DFT results

- cubic HfPo [F-43m]: RPA@r2SCAN relative energy E<sub>rel</sub> vs. the NiAs-type polymorph 881.0 meV atom⁻¹